Calculated properties

Formula  Space group  Theory  Result
LiCoPdF₆  P-31c  PBE  volume of the unit cell (18 atoms) 206.5 Å³
SbAlO₃  R3m  MACE-MPA-0 (machine-learned potential)  unit-cell volume (hexagonal axes) 181.5 Å³; number of formula units Z 3
PdHgPb4  I422  PET-OMat-S (machine-learned potential)  conventional cell volume (Z = 2) 328.7 Å³
InSnBr₃  C2/m  r²SCAN+SOC  unit cell volume (20 atoms) 724.8 Å³
CaLa₂ZrO₆  R-3  MACE-MPA-0 (machine-learned potential)  volume of the conventional unit cell (hexagonal axes, Z = 3) 463.4 Å³; volume per atom 15.45 Å³
ordered Hf₀.₅Zr₀.₅GeO₄  I-4  PBE  conventional cell volume 255.6 Å³; number of atoms in the cell 24
ordered Ba₀.₇₅Sr₂.₂₅BiIBr₂  C2/m  HSE06  cell volume V (56 atoms) 2363 Å³; volume per atom 42.19 Å³
Heusler HoPd₂Sb  -  r2SCAN  conventional cell volume (Z = 4) 307.0 Å³
InBiO₂  P6₃/mmc  rev-vdW-DF2  volume of the unit cell (Z = 2) 136.7 Å³
ordered Zn₂Se₀.₅S₀.₅Po  I-4  PBEsol  unit cell volume 405.3 Å³; number of atoms in the cell 16
Sc₂AsSe  R-3m  LDA  conventional cell volume (hexagonal axes, Z = 3) 231.4 Å³
Ba₂C₃  C2/m  r2SCAN  volume of the conventional unit cell (10 atoms) 207.9 Å³
Mn₅Al₆  Immm  PBEsol  unit cell volume 293.5 Å³; number of formula units Z 2; volume per atom 13.34 Å³
Ag2Ga  P-62m  PET-OMat-S (machine-learned potential)  conventional cell volume (9 atoms) 156.1 Å³
La₃GaTe₂  Fddd  HSE06  cell volume 3194 Å³; number of atoms in the cell 96; volume per atom 33.27 Å³
InTa₃O₉  P2₁/m  r2SCAN  conventional cell volume 313.6 Å³; number of atoms in the cell 26
Tc₂O₅F₄  P-1  r²SCAN+rVV10  unit cell volume 137.3 Å³; number of atoms in the cell 11
Ir₄SO₃Cl₄  P3m1  HSE06+D3  unit cell volume (Z = 1) 196.4 Å³
Si3Sn  Fm-3m  PBEsol  unit-cell volume 280.7 Å³; number of atoms in the cell 16
Sc₃InN₄  C2/m  MACE-MPA-0 (machine-learned potential)  volume of the conventional unit cell 188.1 Å³; number of formula units Z 2
Cd4ZnTe5  I-4m2  optB88-vdW  unit cell volume 690.4 Å³; number of formula units Z 2; volume per atom 34.52 Å³
CsBeP  Cmcm  r2SCAN  unit cell volume 466.3 Å³; number of atoms in the cell 12
LaYAl₂O₆  P4/mmm  MACE-MPA-0 (machine-learned potential)  cell volume (10 atoms) 106.9 Å³
ordered Sn₀.₂₅Ge₀.₃₇₅Si₀.₃₇₅  Cm  MACE-MPA-0 (machine-learned potential)  conventional cell volume 395.6 Å³; number of atoms in the cell 16; volume per atom 24.72 Å³